Simulation summary

Ag2MnSnS4 [I-4], at 300 K by r2SCAN -> lattice thermal conductivity (a) 0.81 W/(m K), lattice thermal conductivity (b) 0.81 W/(m K), lattice thermal conductivity (c) 0.72 W/(m K)
BaCaGe [P4/nmm], at 300 K by r2SCAN -> lattice thermal conductivity 1.8 W/(m K), isotopically pure lattice thermal conductivity 1.8 W/(m K), lattice thermal conductivity in 100 nm grains 1.4 W/(m K), lattice thermal diffusivity 1.5 mm²/s, isochoric heat capacity 1.18 MJ/(m³ K), heat capacity weighted anharmonic linewidth percent of frequency 2.6
Na2MgGeO4 [Pc, no. 7], at 300 K by r2SCAN -> lattice thermal conductivity 7.5 W/(m K), isotopically pure lattice thermal conductivity 7.5 W/(m K), lattice thermal conductivity in 100 nm grains 4.8 W/(m K), lattice thermal diffusivity 3.1 mm²/s, isochoric heat capacity 2.38 MJ/(m³ K), heat capacity weighted anharmonic linewidth percent of frequency 1.8
Pd2SnO6 [C2/m, no. 12], at 300 K by r2SCAN+rVV10 -> lattice thermal conductivity 49 W/(m K), isotopically pure lattice thermal conductivity 53 W/(m K), lattice thermal conductivity in 100 nm grains 25 W/(m K), lattice thermal diffusivity 19 mm²/s, isochoric heat capacity 2.53 MJ/(m³ K), heat capacity weighted anharmonic linewidth percent of frequency 0.51
InCrTeO6 [P-31c, no. 163], at 300 K by r2SCAN+U -> lattice thermal conductivity 17 W/(m K), isotopically pure lattice thermal conductivity 18 W/(m K), lattice thermal conductivity in 100 nm grains 8.9 W/(m K), lattice thermal diffusivity 6.7 mm²/s, isochoric heat capacity 2.60 MJ/(m³ K), heat capacity weighted anharmonic linewidth percent of frequency 0.76
ScTaP [Pnma], at 300 K by r2SCAN (remark: metallic, and in good metals electrons carry most of the heat; the lattice part leaves out scattering by electrons, so may be too high) -> lattice thermal conductivity 16 W/(m K), isotopically pure lattice thermal conductivity 16 W/(m K), lattice thermal conductivity in 100 nm grains 8.3 W/(m K), lattice thermal diffusivity 7.5 mm²/s, isochoric heat capacity 2.19 MJ/(m³ K), heat capacity weighted anharmonic linewidth percent of frequency 0.44
SrSbO2Cl [Cmcm, no. 63], at 300 K by r2SCAN -> lattice thermal conductivity 4.6 W/(m K), isotopically pure lattice thermal conductivity 4.6 W/(m K), lattice thermal conductivity in 100 nm grains 3.6 W/(m K), lattice thermal diffusivity 2.4 mm²/s, isochoric heat capacity 1.89 MJ/(m³ K), heat capacity weighted anharmonic linewidth percent of frequency 2.3
hexagonal GeO2, at 600 K by r2SCAN -> lattice thermal conductivity 3.1 W/(m K), isotopically pure lattice thermal conductivity 3.1 W/(m K), lattice thermal conductivity in 100 nm grains 2.6 W/(m K), lattice thermal diffusivity 1.2 mm²/s, isochoric heat capacity 2.71 MJ/(m³ K), heat capacity weighted anharmonic linewidth percent of frequency 3.9
Sm2O2S [P-3m1, no. 164], at 600 K by r2SCAN -> lattice thermal conductivity (a) 7.6 W/(m K), lattice thermal conductivity (b) 7.6 W/(m K), lattice thermal conductivity (c) 5.3 W/(m K)
ZnSnSbAs [Cc, no. 9], at 300 K by r2SCAN+rVV10 -> lattice thermal conductivity 12 W/(m K), isotopically pure lattice thermal conductivity 12 W/(m K), lattice thermal conductivity in 100 nm grains 4.8 W/(m K), lattice thermal diffusivity 8.4 mm²/s, isochoric heat capacity 1.42 MJ/(m³ K), heat capacity weighted anharmonic linewidth percent of frequency 1.0
Sr2Cu(AsO4)2 [C2/m, no. 12], at 300 K by r2SCAN -> lattice thermal conductivity 1.8 W/(m K), isotopically pure lattice thermal conductivity 1.8 W/(m K), lattice thermal conductivity in 100 nm grains 1.6 W/(m K), lattice thermal diffusivity 0.88 mm²/s, isochoric heat capacity 2.05 MJ/(m³ K), heat capacity weighted anharmonic linewidth percent of frequency 4.7
AlPoBr [P2_1/c, no. 14], at 300 K by r2SCAN+rVV10 -> lattice thermal conductivity (a) 0.49 W/(m K), lattice thermal conductivity (b) 1.6 W/(m K), lattice thermal conductivity (c) 1.1 W/(m K)